Simulation summary

compound, functional, spin moment of Nb [μB]
lacunar spinel GaNb4S8, vdW-DF3-opt2, 0.00